First-principles data

Hf₅Sb (C2/m, No. 12) by r²SCAN => mean interband ε″ (800–2500 nm) 40
Ti₃PdPt₂ZnIn₂ (Amm2, No. 38) by r²SCAN => average volume of titanium atoms by Bader partitioning 11.0 Å^3, average volume of palladium atoms by Bader partitioning 19.1 Å^3, average volume of platinum atoms by Bader partitioning 23.2 Å^3, average volume of zinc atoms by Bader partitioning 13.9 Å^3, average volume of indium atoms by Bader partitioning 18.5 Å^3
Ca₂NiN₂ (I4/mmm, No. 139) by r²SCAN => T_CW -315 K
LaFe₂Ni₃ (P6/mmm, No. 191) by r²SCAN => ħω_p 3.66 eV, rms band velocity at the Fermi level 4.40 ×10⁵ m/s, ρ_0 × λ 18.7 ×10⁻¹⁶ Ω m², lowest free-carrier plasma energy 3.19 eV, ħω_p (max) 4.46 eV, ρλ product along the best axis 13.5 ×10⁻¹⁶ Ω m²